Calculated properties

Within DFT (r2SCAN), Re2OsB6 (P63/mmc) is found to have a volume per atom of 9 Å3/atom. Within DFT (PBEsol), Hf2 Lu5 N8 Sc1 (#71) is found to have a volume per atom of 12 Å3/atom. Within EAM (force field), Ag1 Al1 Au1 (#63) (remark: doubtful: it relaxed to a cell whose proportions differ from the given one's by over 8%) is found to have a volume per atom of 17 Å3/atom. Within DFT (r2SCAN), Ca2Ru2GeSi (P4mm) is found to have a volume per atom of 20 Å3/atom.